Simulation summary

Compound & Space group & Method & Result \\
\hline
monoclinic Cs11Tl6Cl29 & C2/m & r²SCAN+rVV10 & per-atom electron population of the occupied Cs(5p) states 6.0; VBM-referenced center of mass of the occupied Cs 5p partial DOS -5.86 eV; per-atom electron population of the occupied Tl(6s) states 1.0; VBM-referenced center of mass of the occupied Tl 6s partial DOS -5.69 eV; per-atom electron population of the occupied Tl(6p) states 1.4; per-atom electron population of the occupied Cl(3p) states 5.5 \\
monoclinic Zr2RuGe2 & C2/m & r2SCAN meta-GGA & per-atom electron population of the occupied Zr(4d) states 3.0; Zr 4d-band center vs. E_F (occupied states) -2.20 eV; per-atom electron population of the occupied Ru(4d) states 7.4; Ru 4d-band center vs. E_F (occupied states) -2.66 eV; per-atom electron population of the occupied Ge(4s) states 1.3; Ge 4s-band center vs. E_F (occupied states) -9.43 eV \\
tetragonal MgAu2Zn2 & I4/mmm & r2SCAN meta-GGA & per-atom electron population of the occupied Au(5d) states 9.8; Au 5d-band center vs. E_F (occupied states) -5.08 eV; per-atom electron population of the occupied Zn(3d) states 10; Zn 3d-band center vs. E_F (occupied states) -7.84 eV \\
rhombohedral Au7Bi2 & R-3m & r2SCAN meta-GGA & per-atom electron population of the occupied Au(5d) states 9.7; Au 5d-band center vs. E_F (occupied states) -4.16 eV; per-atom electron population of the occupied Bi(6s) states 2.0; Bi 6s-band center vs. E_F (occupied states) -10.91 eV; per-atom electron population of the occupied Bi(6p) states 3.1; Bi 6p-band center vs. E_F (occupied states) -3.17 eV \\
CaCuPuS3 & Cmcm & r2SCAN meta-GGA & per-atom electron population of the occupied Cu(3d) states 9.7; VBM-referenced center of mass of the occupied Cu 3d partial DOS -2.76 eV; per-atom electron population of the occupied Pu(6d) states 2.2; per-atom electron population of the occupied Pu(5f) states 5.3; VBM-referenced center of mass of the occupied Pu 5f partial DOS -0.86 eV; per-atom electron population of the occupied S(3p) states 4.8 \\
orthorhombic Y3Si2O8Cl & Pnma & r2SCAN meta-GGA & per-atom electron population of the occupied Cl(3p) states 5.4; VBM-referenced center of mass of the occupied Cl 3p partial DOS -2.30 eV \\
tetragonal InGa5Sn & P4/mmm & r2SCAN meta-GGA & per-atom electron population of the occupied In(5s) states 1.1; In 5s-band center vs. E_F (occupied states) -4.96 eV; per-atom electron population of the occupied In(5p) states 1.7; In 5p-band center vs. E_F (occupied states) -4.66 eV; per-atom electron population of the occupied Ga(4s) states 1.3; Ga 4s-band center vs. E_F (occupied states) -5.33 eV \\
orthorhombic Sc6SnSe4 & Cmcm & r2SCAN meta-GGA & per-atom electron population of the occupied Se(4p) states 4.7; Se 4p-band center vs. E_F (occupied states) -5.02 eV \\
C14H18N4O2 & P-1 & r²SCAN+rVV10 & per-atom electron population of the occupied C(2p) states 2.8; VBM-referenced center of mass of the occupied C 2p partial DOS -5.36 eV; per-atom electron population of the occupied H(1s) states 0.7; VBM-referenced center of mass of the occupied H 1s partial DOS -5.59 eV; per-atom electron population of the occupied O(2p) states 4.4; VBM-referenced center of mass of the occupied O 2p partial DOS -4.23 eV \\
monoclinic Ca3CoNb2O9 & P2_1/c & r²SCAN+U & per-atom electron population of the occupied Co(3d) states 7.2; VBM-referenced center of mass of the occupied Co 3d partial DOS -2.43 eV; per-atom electron population of the occupied Nb(4d) states 2.6; VBM-referenced center of mass of the occupied Nb 4d partial DOS -4.23 eV; per-atom electron population of the occupied O(2p) states 5.1; VBM-referenced center of mass of the occupied O 2p partial DOS -2.77 eV \\
orthorhombic K2PdI2Br2 & Pmm2 & r²SCAN+rVV10 & per-atom electron population of the occupied K(3p) states 6.0; VBM-referenced center of mass of the occupied K 3p partial DOS -12.93 eV; per-atom electron population of the occupied Pd(4d) states 9.1; VBM-referenced center of mass of the occupied Pd 4d partial DOS -1.78 eV; per-atom electron population of the occupied I(5p) states 5.4; VBM-referenced center of mass of the occupied I 5p partial DOS -1.69 eV \\
monoclinic Ba2CuAs2 & C2/m & r²SCAN+rVV10 & per-atom electron population of the occupied As(4p) states 4.6; As 4p-band center vs. E_F (occupied states) -2.56 eV \\
tetragonal Sc4AgIn3 & P4/mmm & r2SCAN meta-GGA & per-atom electron population of the occupied Sc(3d) states 1.9; Sc 3d-band center vs. E_F (occupied states) -1.57 eV; per-atom electron population of the occupied Ag(4d) states 9.7; Ag 4d-band center vs. E_F (occupied states) -5.38 eV; per-atom electron population of the occupied In(5s) states 1.2; In 5s-band center vs. E_F (occupied states) -5.97 eV \\
hexagonal UCuSn & P6_3/mmc & r2SCAN meta-GGA & per-atom electron population of the occupied Sn(5s) states 1.3; Sn 5s-band center vs. E_F (occupied states) -7.80 eV; per-atom electron population of the occupied Sn(5p) states 3.0; Sn 5p-band center vs. E_F (occupied states) -2.49 eV \\
LaIrGa2 & P21/m & r2SCAN meta-GGA & per-atom electron population of the occupied Ga(4s) states 1.1; Ga 4s-band center vs. E_F (occupied states) -6.69 eV; per-atom electron population of the occupied Ga(4p) states 2.0; Ga 4p-band center vs. E_F (occupied states) -3.06 eV \\
Rb3PbPu3Se8 & R-3m & r²SCAN+rVV10 & per-atom electron population of the occupied Rb(4p) states 6.0; Rb 4p-band center vs. E_F (occupied states) -11.20 eV; per-atom electron population of the occupied Pb(6s) states 1.9; Pb 6s-band center vs. E_F (occupied states) -6.72 eV; per-atom electron population of the occupied Pb(6p) states 1.6; per-atom electron population of the occupied Pu(6d) states 2.2 \\
monoclinic SrYAlSe4 & P2_1/m & r²SCAN+rVV10 & per-atom electron population of the occupied Y(4d) states 1.7; per-atom electron population of the occupied Al(3p) states 1.8; per-atom electron population of the occupied Se(4p) states 4.9; VBM-referenced center of mass of the occupied Se 4p partial DOS -2.30 eV \\
Hf6NiAs2 & P-62m & r2SCAN meta-GGA & per-atom electron population of the occupied Hf(5d) states 3.1; Hf 5d-band center vs. E_F (occupied states) -2.08 eV; per-atom electron population of the occupied Ni(3d) states 8.7; Ni 3d-band center vs. E_F (occupied states) -2.86 eV; per-atom electron population of the occupied As(4s) states 1.5; As 4s-band center vs. E_F (occupied states) -12.05 eV \\
C16H12CdCl2N4O2 & C2/c & r²SCAN+rVV10 & per-atom electron population of the occupied N(2p) states 3.7; VBM-referenced center of mass of the occupied N 2p partial DOS -5.25 eV; per-atom electron population of the occupied H(1s) states 0.7; VBM-referenced center of mass of the occupied H 1s partial DOS -5.92 eV; per-atom electron population of the occupied Cl(3p) states 5.7; VBM-referenced center of mass of the occupied Cl 3p partial DOS -1.43 eV \\
rhombohedral Pd3PtIn4 & R3 & r2SCAN meta-GGA & per-atom electron population of the occupied In(5p) states 2.0; In 5p-band center vs. E_F (occupied states) -3.71 eV \\
tetragonal PaPdPN & P4/nmm & r2SCAN meta-GGA & per-atom electron population of the occupied Pa(6d) states 2.2; Pa 6d-band center vs. E_F (occupied states) -4.25 eV; per-atom electron population of the occupied Pa(5f) states 1.6; Pa 5f-band center vs. E_F (occupied states) -2.17 eV; per-atom electron population of the occupied Pd(4d) states 9.2; Pd 4d-band center vs. E_F (occupied states) -3.76 eV \\
monoclinic MgCoP2O7 & P2_1/c & r²SCAN+U & per-atom electron population of the occupied Co(3d) states 7.2; VBM-referenced center of mass of the occupied Co 3d partial DOS -2.30 eV; per-atom electron population of the occupied P(3p) states 1.1; VBM-referenced center of mass of the occupied P 3p partial DOS -6.03 eV; per-atom electron population of the occupied O(2p) states 5.1; VBM-referenced center of mass of the occupied O 2p partial DOS -3.61 eV \\
orthorhombic VWRuPt & Pmmm & r2SCAN meta-GGA & per-atom electron population of the occupied V(3d) states 3.9; V 3d-band center vs. E_F (occupied states) -1.86 eV; per-atom electron population of the occupied W(5d) states 4.9; W 5d-band center vs. E_F (occupied states) -2.93 eV; per-atom electron population of the occupied Ru(4d) states 7.3; Ru 4d-band center vs. E_F (occupied states) -2.81 eV \\
orthorhombic Ta3CoRu2 & Cmmm & r2SCAN meta-GGA & per-atom electron population of the occupied Ta(5d) states 3.9; Ta 5d-band center vs. E_F (occupied states) -3.47 eV; per-atom electron population of the occupied Co(3d) states 7.7; Co 3d-band center vs. E_F (occupied states) -3.29 eV; per-atom electron population of the occupied Ru(4d) states 7.3; Ru 4d-band center vs. E_F (occupied states) -3.76 eV \\